DFT results

orthorhombic Ca<sub>2</sub>Sn (100) covered by fcc Cu (100), coincidence cell 4 | r2SCAN+rVV10 (remark: this method failed a lab check: work of separation) | W<sub>sep</sub>: 1.60 J/m^2
GeSeS in P2<sub>1</sub>/c | r2SCAN+rVV10 | vibrational free energy at 50 K: 36 meV per atom | vibrational free energy at 100 K: 31 meV per atom | vibrational free energy at 200 K: 12 meV per atom | vibrational free energy at 298 K: -18 meV per atom | vibrational free energy at 600 K: -150 meV per atom | vibrational free energy at 1000 K: -385 meV per atom